GeS$_{3}$ (C2) / r2SCAN+rVV10 / crystal density 2.89 g/cm^3 / energy relative to competing phases 21 meV atom⁻¹ / cohesive energy 3.60 eV per atom; vs observed: GeS3 (amorphous): density = 2.5 g/cm³
amorphous Al58Hf30La12 oxide / r2SCAN+rVV10 (remark: a learned potential made the glass) / mass per unit volume 5.831 g/cm^3 / Young modulus 140.341 GPa / cation coordination number (mean) 5.457 / average nearest-neighbor bond length 2.038 Å / energy of formation from the elements -3.458 eV per atom
a-Si$_{0.72}$La$_{0.28}$O$_{1.307}$N$_{0.369}$ / a learned potential / density (d) 3.741 g/cm^3 / number density (ρ$_{N}$) 70.762 atoms/nm³ / mean coordination number (CN) of cations 4.850
copper titanium tin sulfide (CuTiSnS$_{4}$) (Imma) / DFT (r2SCAN) / crystal density 4.35 g/cm^3